With GGA-PBEsol, we obtain for Rh in Fm-3m a unit cell volume of 54.47 Å³ and a number of atoms in the cell of 4.
Calculations on BaMn2O4 in P21/m with r²SCAN yield a volume of the conventional unit cell of 193.9 Å³ and a number of formula units Z of 2.
Calculations on Cd5Se2Te3 in R3m with Hartree-Fock yield a unit cell volume (hexagonal axes) of 1064 Å³, a number of formula units Z of 3 and a volume per atom of 35.48 Å³.
Calculations on SiGe5N8 in Cc with r²SCAN yield a conventional cell volume (56 atoms) of 673.2 Å³ and a volume per atom of 12.02 Å³.